PET-OMat-S (machine-learned potential) gives W6PtGa (#200) a unit cell volume of 126.8 Å³ and a number of formula units Z of 1.